DFT results

Task: estimate the DFT-LDA result for CuBiO2 (space group P21/m) (remark: doubtful: it includes the strain energy of another functional's geometry).
Answer: ΔE relative to Pma2 -214.4 meV atom⁻¹